DFT results

Task: estimate the r²SCAN result for tetragonal LaCuAl3 (I4mm).
Answer: superconducting T_c for a Coulomb pseudopotential of 0.10 0.00 K and superconducting T_c for a Coulomb pseudopotential of 0.16 0.00 K